First-principles data

r2SCAN gives Co3Be2Ge in P-3m1 a plasma frequency ωp of 5.10 eV, an rms band velocity at the Fermi level of 6.09 ×10⁵ m/s, a ρ0λ product of 12.0 ×10⁻¹⁶ Ω m², a minimum unscreened plasma frequency of 4.99 eV, a maximum Drude plasma frequency of 5.16 eV and a resistivity scaling figure of merit ρλ for the best axis of 11.9 ×10⁻¹⁶ Ω m². r2SCAN predicts that SnRh5Mg2Si2 in No. 127 has a plasma frequency ωp of 3.25 eV, an rms band velocity at the Fermi level of 5.13 ×10⁵ m/s, a ρ0λ product of 25.4 ×10⁻¹⁶ Ω m², a minimum unscreened plasma frequency of 2.06 eV, a maximum Drude plasma frequency of 4.82 eV and a resistivity scaling figure of merit ρλ for the best axis of 12.4 ×10⁻¹⁶ Ω m². r2SCAN predicts that SnAlNb14 in No. 123 has a plasma frequency ωp of 4.49 eV, an rms band velocity at the Fermi level of 3.80 ×10⁵ m/s, a ρ0λ product of 9.80 ×10⁻¹⁶ Ω m², a minimum unscreened plasma frequency of 4.38 eV, a maximum Drude plasma frequency of 4.71 eV and a resistivity scaling figure of merit ρλ for the best axis of 9.14 ×10⁻¹⁶ Ω m². r2SCAN predicts that Sn4PtPdLa2 in No. 6 has a plasma frequency ωp of 3.87 eV, an rms band velocity at the Fermi level of 6.20 ×10⁵ m/s, a ρ0λ product of 21.5 ×10⁻¹⁶ Ω m², a minimum unscreened plasma frequency of 2.83 eV, a maximum Drude plasma frequency of 4.34 eV and a resistivity scaling figure of merit ρλ for the best axis of 17.7 ×10⁻¹⁶ Ω m². r2SCAN gives GaAu5Sc6 in No. 65 a plasma frequency ωp of 3.31 eV, an rms band velocity at the Fermi level of 3.88 ×10⁵ m/s, a ρ0λ product of 18.9 ×10⁻¹⁶ Ω m², a minimum unscreened plasma frequency of 2.94 eV, a maximum Drude plasma frequency of 3.61 eV and a resistivity scaling figure of merit ρλ for the best axis of 16.8 ×10⁻¹⁶ Ω m². r2SCAN gives Sr2Pt6Ge3 in P-62m a plasma frequency ωp of 3.30 eV, an rms band velocity at the Fermi level of 4.35 ×10⁵ m/s, a ρ0λ product of 21.2 ×10⁻¹⁶ Ω m², a minimum unscreened plasma frequency of 2.99 eV, a maximum Drude plasma frequency of 3.84 eV and a resistivity scaling figure of merit ρλ for the best axis of 15.6 ×10⁻¹⁶ Ω m². r2SCAN gives MgPd4Sb in C2/m a plasma frequency ωp of 5.62 eV, an rms band velocity at the Fermi level of 6.71 ×10⁵ m/s, a ρ0λ product of 11.2 ×10⁻¹⁶ Ω m², a minimum unscreened plasma frequency of 4.80 eV, a maximum Drude plasma frequency of 6.45 eV and a resistivity scaling figure of merit ρλ for the best axis of 8.96 ×10⁻¹⁶ Ω m². r2SCAN predicts that Pt9WMg2 in No. 123 has a plasma frequency ωp of 3.36 eV, an rms band velocity at the Fermi level of 3.34 ×10⁵ m/s, a ρ0λ product of 16.4 ×10⁻¹⁶ Ω m², a minimum unscreened plasma frequency of 2.36 eV, a maximum Drude plasma frequency of 3.76 eV and a resistivity scaling figure of merit ρλ for the best axis of 13.4 ×10⁻¹⁶ Ω m². r2SCAN predicts that NiY7S5 in No. 63 has a plasma frequency ωp of 2.70 eV, an rms band velocity at the Fermi level of 3.63 ×10⁵ m/s, a ρ0λ product of 26.7 ×10⁻¹⁶ Ω m², a minimum unscreened plasma frequency of 2.10 eV, a maximum Drude plasma frequency of 3.31 eV and a resistivity scaling figure of merit ρλ for the best axis of 18.9 ×10⁻¹⁶ Ω m². r2SCAN predicts that La2AgAl7 in P4mm has a plasma frequency ωp of 2.41 eV, an rms band velocity at the Fermi level of 4.51 ×10⁵ m/s, a ρ0λ product of 41.5 ×10⁻¹⁶ Ω m², a minimum unscreened plasma frequency of 1.95 eV, a maximum Drude plasma frequency of 2.61 eV and a resistivity scaling figure of merit ρλ for the best axis of 36.3 ×10⁻¹⁶ Ω m². r2SCAN predicts that CaLaCuZn in F-43m has a plasma frequency ωp of 3.86 eV, an rms band velocity at the Fermi level of 4.72 ×10⁵ m/s and a ρ0λ product of 16.6 ×10⁻¹⁶ Ω m². r2SCAN predicts that Tl2Li5 in No. 166 has a plasma frequency ωp of 5.73 eV, an rms band velocity at the Fermi level of 8.40 ×10⁵ m/s, a ρ0λ product of 13.0 ×10⁻¹⁶ Ω m², a minimum unscreened plasma frequency of 5.50 eV, a maximum Drude plasma frequency of 5.84 eV and a resistivity scaling figure of merit ρλ for the best axis of 12.6 ×10⁻¹⁶ Ω m². r2SCAN predicts that IrAl3 in Cmcm has a plasma frequency ωp of 3.91 eV, an rms band velocity at the Fermi level of 6.74 ×10⁵ m/s, a ρ0λ product of 23.2 ×10⁻¹⁶ Ω m², a minimum unscreened plasma frequency of 2.85 eV, a maximum Drude plasma frequency of 4.67 eV and a resistivity scaling figure of merit ρλ for the best axis of 16.9 ×10⁻¹⁶ Ω m². r2SCAN gives Al6CuCa in No. 123 a plasma frequency ωp of 4.46 eV, an rms band velocity at the Fermi level of 8.90 ×10⁵ m/s, a ρ0λ product of 23.2 ×10⁻¹⁶ Ω m², a minimum unscreened plasma frequency of 3.76 eV, a maximum Drude plasma frequency of 4.77 eV and a resistivity scaling figure of merit ρλ for the best axis of 21.1 ×10⁻¹⁶ Ω m². r2SCAN gives AlZnSr in No. 64 a plasma frequency ωp of 4.02 eV, an rms band velocity at the Fermi level of 5.06 ×10⁵ m/s, a ρ0λ product of 16.8 ×10⁻¹⁶ Ω m², a minimum unscreened plasma frequency of 3.65 eV, a maximum Drude plasma frequency of 4.24 eV and a resistivity scaling figure of merit ρλ for the best axis of 15.1 ×10⁻¹⁶ Ω m². r2SCAN gives CuNi2Y2 in No. 71 a plasma frequency ωp of 3.48 eV, an rms band velocity at the Fermi level of 3.86 ×10⁵ m/s, a ρ0λ product of 16.7 ×10⁻¹⁶ Ω m², a minimum unscreened plasma frequency of 2.71 eV, a maximum Drude plasma frequency of 4.45 eV and a resistivity scaling figure of merit ρλ for the best axis of 11.2 ×10⁻¹⁶ Ω m². r2SCAN predicts that Pb4Pd2YbEu in No. 38 has a plasma frequency ωp of 3.71 eV, an rms band velocity at the Fermi level of 5.10 ×10⁵ m/s, a ρ0λ product of 19.3 ×10⁻¹⁶ Ω m², a minimum unscreened plasma frequency of 3.37 eV, a maximum Drude plasma frequency of 3.95 eV and a resistivity scaling figure of merit ρλ for the best axis of 17.6 ×10⁻¹⁶ Ω m². r2SCAN gives HfFe4Sn in F-43m a plasma frequency ωp of 2.47 eV, an rms band velocity at the Fermi level of 1.71 ×10⁵ m/s, a ρ0λ product of 16.4 ×10⁻¹⁶ Ω m² and a degree of spin polarization of the current of 25 %. r2SCAN predicts that Ni3Y3Si in No. 12 has a plasma frequency ωp of 2.91 eV, an rms band velocity at the Fermi level of 2.87 ×10⁵ m/s, a ρ0λ product of 17.9 ×10⁻¹⁶ Ω m², a minimum unscreened plasma frequency of 1.95 eV, a maximum Drude plasma frequency of 3.66 eV and a resistivity scaling figure of merit ρλ for the best axis of 10.9 ×10⁻¹⁶ Ω m². r2SCAN gives Al2Ni5Sc in No. 139 a plasma frequency ωp of 3.47 eV, an rms band velocity at the Fermi level of 4.10 ×10⁵ m/s, a ρ0λ product of 18.3 ×10⁻¹⁶ Ω m², a minimum unscreened plasma frequency of 3.24 eV, a maximum Drude plasma frequency of 3.59 eV and a resistivity scaling figure of merit ρλ for the best axis of 16.7 ×10⁻¹⁶ Ω m². r2SCAN predicts that CoNi2 in I41/amd has a plasma frequency ωp of 6.41 eV, an rms band velocity at the Fermi level of 4.68 ×10⁵ m/s, a ρ0λ product of 7.96 ×10⁻¹⁶ Ω m², a minimum unscreened plasma frequency of 6.36 eV, a maximum Drude plasma frequency of 6.44 eV and a resistivity scaling figure of merit ρλ for the best axis of 7.37 ×10⁻¹⁶ Ω m². r2SCAN gives Ga2MnZr2 in No. 127 a plasma frequency ωp of 1.84 eV, an rms band velocity at the Fermi level of 1.67 ×10⁵ m/s, a ρ0λ product of 26.9 ×10⁻¹⁶ Ω m², a minimum unscreened plasma frequency of 1.75 eV, a maximum Drude plasma frequency of 2.01 eV and a resistivity scaling figure of merit ρλ for the best axis of 23.2 ×10⁻¹⁶ Ω m². r2SCAN predicts that TaNiRuZn in I-4m2 has a plasma frequency ωp of 4.55 eV, an rms band velocity at the Fermi level of 5.87 ×10⁵ m/s, a ρ0λ product of 14.2 ×10⁻¹⁶ Ω m², a minimum unscreened plasma frequency of 1.95 eV, a maximum Drude plasma frequency of 7.39 eV and a resistivity scaling figure of merit ρλ for the best axis of 5.48 ×10⁻¹⁶ Ω m². r2SCAN gives ScAg2Zn in I-4m2 a plasma frequency ωp of 5.27 eV, an rms band velocity at the Fermi level of 6.34 ×10⁵ m/s, a ρ0λ product of 11.5 ×10⁻¹⁶ Ω m², a minimum unscreened plasma frequency of 4.16 eV, a maximum Drude plasma frequency of 5.75 eV and a resistivity scaling figure of merit ρλ for the best axis of 9.80 ×10⁻¹⁶ Ω m².